Computed values

formula & space group & system & theory & remark & result \\
\hline
Y2CuAgSn & Amm2 & at 2 GPa & hybrid DFT (HSE06) & - & minimum optical phonon frequency ω_min at the Γ point (imaginary modes negative) 72.64 1/cm \\
Au2SnSTe2 & P3m1 & at the lattice parameters of In2SnSTe2 & DFT (PBEsol) & doubtful: a control may not isolate what it is meant to, or may not be quite as described & average nearest-neighbour interatomic distance 2.859 Å; ⟨d⟩ from the Au site to its 6 NNs 2.934 Å \\
Y3SnTe2 & C2/c & - & r²SCAN+rVV10 & - & average imaginary part of the interband relative permittivity (800–2500 nm) 4.3 \\
Ni3Pt4Zn & I4/mmm & - & DFT (r2SCAN) & - & modulus of rigidity (G) 86.9 GPa; E 230 GPa; Poisson's ratio 0.32; ρ 15.8 g/cc; hydrostatic bulk modulus 218 GPa; elastic anisotropy (universal index) 0.72 \\
ZrBi2Sb & Cmc2_1 & - & DFT-LDA & - & electronic density of states near the Fermi level (within about 0.2 eV) 0.479 states/eV per atom \\
RbLiThCl6 & P-31c & - & r²SCAN+rVV10 & - & shortest Li–Cl bond length 2.59 Å; shortest Th–Cl bond length 2.69 Å; shortest Rb–Cl bond length 3.24 Å \\
NiGa5 & I4/mcm & - & DFT (r2SCAN) & - & spectral extent of optical hyperbolicity 0.00 eV; average imaginary part of the interband relative permittivity (800–2500 nm) 61 \\
zinc-blende cadmium(II) telluride & - & - & DFT (r2SCAN) & - & temperature coefficient of the valence band edge at 300 K (fixed lattice) 0.19 meV/K; ZPR_v at fixed lattice constants 21 meV; electron–phonon renormalisation of the valence band maximum at 300 K with fixed lattice parameters 67 meV \\
Pt2AgSi4 & R-3m & - & DFT (r2SCAN) & - & shortest Pt–Si bond length 2.43 Å; shortest Pt–Ag bond length 2.70 Å \\
Gd5Ge3C & P6_3/mcm & - & DFT (r2SCAN) & - & E_f -0.77 eV atom⁻¹ \\
Fr3Sr2F7 & I4/mmm & - & DFT (r2SCAN) & - & me* in the ab plane 0.41 mₑ; effective electron mass in the c direction 0.53 mₑ \\
Ta2PdPt6 & C2/m & - & DFT (r2SCAN) & - & tantalum electric field gradient (Vzz) -5.62 ×10²¹ V/m²; magnitude of e²qQ/h at the Ta site 431 MHz; highest zero-field quadrupole resonance frequency of the Ta nuclei 89.9 MHz; palladium electric field gradient (Vzz) -7.65 ×10²¹ V/m²; EFG asymmetry parameter η at the Pd site 0.38 \\
Cu(100)/TaP(001) interface, fit 3 & - & - & r²SCAN+rVV10 & - & closest atomic contact across the interface 2.47 Å; work function of the film minus that of the substrate 0.0977 eV \\
MoMnAl2 & P4mm & - & DFT (r2SCAN) & - & 4d-projected local density of states at the Fermi level per eV per molybdenum atom 0.48; 3d-projected local density of states at the Fermi level per eV per manganese atom 0.51; 3p-projected local density of states at the Fermi level per eV per aluminum atom 0.068 \\
YCo4Ga & P6/mmm & - & DFT (r2SCAN) & - & E_f -0.23 eV atom⁻¹ \\
CoFeRh4S8 & F-43m & - & DFT (r2SCAN) & - & elastic stiffness constant C11 170 GPa; elastic stiffness constant C12 73.4 GPa; elastic stiffness constant C44 48.1 GPa \\